Computed values

Compound; Space group; Functional; Result
trigonal ordered AlAs0.75Sb0.25; P3m1, trigonal; GFN1-xTB (tight binding); "conventional cell volume 180.3 Å³; number of atoms in the cell 8; volume per atom 22.53 Å³"
monoclinic Sn2CdAg2Au4; Cm, monoclinic; BEEF-vdW; conventional cell volume (18 atoms) 381.4 Å³